Calculated properties

C₂SiV₄ (Cmcm) by PBEsol => magnetic moment 0.0 Bohr magnetons per atom
Sc₃Se (scandium selenide) (Cmcm) by r2SCAN (remark: the magnetic order is undecided) => magnetic moment 0.0 Bohr magnetons per atom
Ni₄Sb₃Te₂ (R-3m) by r2SCAN => magnetic moment 0.0 Bohr magnetons per atom
Co2O(PO4) (C2/c) by r²SCAN+U => magnetic moment 0.0 Bohr magnetons per atom
CsCl-type CoZr by PBEsol => magnetic moment 0.0 Bohr magnetons per atom
Sr₂FeAmO₆ (strontium iron americium oxide) (Fm-3m) by r²SCAN+U => magnetic moment 0.9 Bohr magnetons per atom
Pd4Pt7In (P-1) by r2SCAN => magnetic moment 0.2 Bohr magnetons per atom
CeCr₄Al₈ intermetallic (I4/mmm) by r2SCAN => magnetic moment 0.0 Bohr magnetons per atom
kappa-BHf₉W₄ by r2SCAN => magnetic moment 0.0 Bohr magnetons per atom
FeNbTe₅ (iron niobium telluride) (Cmcm) by r²SCAN+rVV10 => magnetic moment 0.0 Bohr magnetons per atom
AgGaV₂O₇ (silver gallium vanadium oxide) (P-1) by r²SCAN+U => magnetic moment 0.0 Bohr magnetons per atom
MnAl₃ intermetallic (I4/mmm) by r2SCAN => magnetic moment 0.0 Bohr magnetons per atom